ZrAgCu₄ [F4̄3m, #216]
functional: LDA
electronic density of states near the Fermi level (within about 0.2 eV): 0.556 states/eV per atom

YFe2GeP [I4mm], (100) surface, 3.9 Å film
functional: SOGGA
electronic density of states near the Fermi level (within about 0.2 eV): 0.714 states/eV per atom
spin polarisation in the vicinity of the Fermi level: -7.64 %
highest spin moment of any atom: 1.280 Bohr magnetons

FeCu₇ [I4/mmm, #139]
functional: LDA
electronic density of states near the Fermi level (within about 0.2 eV): 0.631 states/eV per atom
spin polarisation in the vicinity of the Fermi level: -59.28 %
highest spin moment of any atom: 2.660 Bohr magnetons

Rh2Pt [I4/mmm], (101) surface, 10.5 Å film
functional: rev-vdW-DF2
electronic density of states near the Fermi level (within about 0.2 eV): 1.615 states/eV per atom

Nb₂H [C222, #21]
functional: vdW-DF-cx
electronic density of states near the Fermi level (within about 0.2 eV): 0.602 states/eV per atom
Fermi-surface average of v_F: 4.912 10⁵ m/s
ħω_p (directional average): 6.163 eV
bulk resistivity × MFP, directional mean: 8.094 10⁻¹⁶ Ω m²

Ag₃CuAl₂ [Pm, #6]
functional: HSE12+SOC
electronic density of states near the Fermi level (within about 0.2 eV): 0.180 states/eV per atom

PdAuZn [Cm], -2.25% biaxial strain in the (001) plane
functional: AM05
electronic density of states near the Fermi level (within about 0.2 eV): 0.246 states/eV per atom

YRh₂GeP [I4mm, #107]
functional: r2SCAN
electronic density of states near the Fermi level (within about 0.2 eV): 0.534 states/eV per atom

YMnRuGe₂ [I4̄m2, #119]
functional: MS-PBEl
electronic density of states near the Fermi level (within about 0.2 eV): 0.277 states/eV per atom
spin polarisation in the vicinity of the Fermi level: 24.83 %
highest spin moment of any atom: 3.005 Bohr magnetons

TiAg4Cu5 [P3m1], on the lattice of CoAg4Cu5
functional: r2SCAN
electronic density of states near the Fermi level (within about 0.2 eV): 0.390 states/eV per atom

Ti₃SiC [Pm3̄m, #221]
functional: OFR2
electronic density of states near the Fermi level (within about 0.2 eV): 0.956 states/eV per atom

Mn₂N [P6₃/mmc, #194], biaxial ε_∥ = +3.6%, (0001) plane
functional: vdW-DF
electronic density of states near the Fermi level (within about 0.2 eV): 0.910 states/eV per atom
energy relative to the unstrained structure: 36.83 meV per atom
avg. in-plane stress (+ = tension): 16.97 GPa